Computed values

1. A15 Ta: DFT-PBEsol Poisson's ratio (Voigt–Reuss–Hill average) 0.370, isotropic aggregate V<sub>P</sub> 4.149 km s⁻¹, transverse sound velocity v<sub>t</sub> of the polycrystalline aggregate 1.887 km s⁻¹, Debye characteristic temperature from elastic data 241.0 K; vs observed: Ta (Im-3m): longitudinal speed of sound 4.1 km/s (polycrystal, 293 K), transverse speed of sound 2.09 km/s, Debye temperature 240 K (low-temperature value); Ta (bcc, Im-3m): Poisson's ratio 0.35 (soft annealed)